DFT results

At the PBEsol+SOC level, HfPdAgSn intermetallic (F-43m, cubic) shows a volume of the unit cell of 287.8 Å³ and a number of formula units Z of 4.
According to PET-OMat-S (machine-learned potential), PdPt6Sn4 intermetallic (P3m1, trigonal) has a conventional cell volume (11 atoms) of 202.1 Å³ and a volume per atom of 18.37 Å³.
At the DFT-r2SCAN level, AlGa2SbAs2 (P3m1, trigonal) shows a unit cell volume of 149.9 Å³ and a number of formula units Z of 1.
According to DFT (LDA), CaMgAl4 intermetallic (F-43m, cubic) has a unit-cell volume of 461.7 Å³, a number of atoms in the cell of 24 and a volume per atom of 19.24 Å³.
According to MACE-MPA-0 (machine-learned potential), Pt2PdNiSi4 (platinum palladium nickel silicide) (Pm, monoclinic) has a volume of the conventional unit cell (Z = 1) of 115.2 Å³.
According to DFT-HSE06, NaSe2F2 (C2/m, monoclinic) has a unit-cell volume (Z = 2) of 194.2 Å³ and a volume per atom of 19.42 Å³.
According to OFR2, Lu2AuO2 (lutetium gold oxide) (I4/mmm, tetragonal) has a cell volume V (10 atoms) of 162.3 Å³.
According to r2SCAN+rVV10, Ba2VSeS4 (C2/m) has a unit cell volume of 876.5 Å³ and a number of atoms in the cell of 32.
At the DFT-r2SCAN level, UV2O8 (uranium vanadium oxide) (Cmm2, orthorhombic) shows a volume of the conventional unit cell (Z = 4) of 567.2 Å³.
According to r2SCAN+U+rVV10, Ti2BrCl3 (Ima2, orthorhombic) has a unit cell volume of 581.5 Å³ and a number of atoms in the cell of 24.
At the DFT-PBEsol level, GaAlAsSb (Pmc21) shows a volume of the conventional unit cell (8 atoms) of 205.5 Å³.
At the GFN1-xTB (tight binding) level, zinc-blende AlP (F-43m, cubic) shows a unit cell volume of 172.0 Å³, a number of atoms in the cell of 8 and a volume per atom of 21.50 Å³.
According to r2SCAN+rVV10, Tl8Br3Cl4 (C2/m, monoclinic) has a conventional cell volume (Z = 2) of 1044 Å³.
According to MACE-MPA-0 (machine-learned potential), Mo2Ta2Ge3Si5 (Amm2, orthorhombic) has a cell volume of 349.7 Å³ and a number of formula units Z of 2.
According to DFT-PBEsol, V5CAs3 (P63/mcm) has a unit cell volume of 223.0 Å³, a number of atoms in the cell of 18 and a volume per atom of 12.39 Å³.
According to DFT-PBEsol, 2H delafossite InCuO2 has a volume of the conventional unit cell (Z = 2) of 109.2 Å³.
At the DFT-PBEsol level, TaTi2Cr4Mo intermetallic (Pmmm, orthorhombic) shows a unit cell volume of 108.2 Å³ and a number of atoms in the cell of 8.
At the DFT-r2SCAN level, CaPtC2N2 (P21/m, monoclinic) shows a unit cell volume (12 atoms) of 206.9 Å³.
According to DFT-r2SCAN, BaLi2SiSSe3 (Cm, monoclinic) has a unit cell volume of 393.7 Å³ and a number of formula units Z of 2.
According to DFT-HSE06, Pd3Te2 (R32) has a unit cell volume (hexagonal axes, 15 atoms) of 320.2 Å³.
At the DFT-r2SCAN level, VCrSnSb (vanadium chromium tin antimonide) (P3m1, trigonal) shows a cell volume of 85.32 Å³ and a number of formula units Z of 1.
According to r2SCAN+rVV10, TaV2Te6 (tantalum vanadium telluride) (C2/m, monoclinic) has a conventional cell volume (Z = 2) of 495.4 Å³.
At the PET-MAD-S 1.6 (machine-learned potential) level, SnSi3Ge4 (P-4m2) shows a cell volume V (8 atoms) of 184.6 Å³.
At the DFT-r2SCAN level, TaMn7Si8 (tantalum manganese silicide) (R3, rhombohedral) shows a volume of the unit cell (hexagonal axes, Z = 3) of 583.2 Å³.
According to PET-OMat-S (machine-learned potential), TiSiC2 (R3m, rhombohedral) has a unit-cell volume (hexagonal axes, 12 atoms) of 143.2 Å³.
According to r2SCAN+rVV10, Bi3O4HS (C2/m, monoclinic) has a volume of the conventional unit cell (Z = 4) of 551.9 Å³.
At the DFT-r2SCAN level, GdInO2 (gadolinium indium oxide) (C2/m, monoclinic) shows a cell volume of 2382 Å³, a number of formula units Z of 36 and a volume per atom of 16.54 Å³.
According to DFT-r2SCAN, Li2CdGe (lithium cadmium germanide) (Fm-3m, cubic) has a unit cell volume of 261.6 Å³ and a number of formula units Z of 4.
At the DFT-r2SCAN level, LiRu3 intermetallic (P-3m1, trigonal) shows a unit cell volume (Z = 2) of 112.4 Å³ and a volume per atom of 14.05 Å³.
According to DFT-r2SCAN, Y3Ga5O4 (yttrium gallium oxide) (C2, monoclinic) has a conventional cell volume (Z = 2) of 426.6 Å³.
According to MACE-MPA-0 (machine-learned potential), MgGa2Te4 (magnesium gallium telluride) (Ama2, orthorhombic) has a volume of the unit cell (Z = 4) of 940.2 Å³ and a volume per atom of 33.58 Å³.
According to DFT-r2SCAN, Cd2ZnTe3 (cadmium zinc telluride) (Imm2, orthorhombic) has a unit cell volume of 394.5 Å³ and a number of formula units Z of 2.